DFT results

| compound | symmetry | method | computed minimum direct band gap [eV] | computed energy gap including spin-orbit interaction [eV] | calculated density [g/cm³] | decomposition energy (negative if stable) [meV per atom] |
|---|---|---|---|---|---|---|
| RbTe3YZn | Cmcm, orthorhombic | hybrid DFT (HSE06) | 2.17 | 1.91 | 4.86 | -1 |